First-principles data

Calculations on kesterite Ag2ZnGeS4 with HSE06 yield a volume of the conventional unit cell (Z = 2) of 348.6 Å³ and a volume per atom of 21.79 Å³.
Calculations on Cs2 H3 O8 P1 Se1 (space group P21/c, no. 14) with r2SCAN yield a volume of the conventional unit cell (60 atoms) of 984.0 Å³.
With r2SCAN, we obtain for 1:2 ordered perovskite barium magnesium tantalate a cell volume (Z = 1) of 205.5 Å³.
With PBE, we obtain for Er8FeGe2Sb4 (space group I-42m) a unit cell volume of 732.6 Å³ and a number of formula units Z of 2.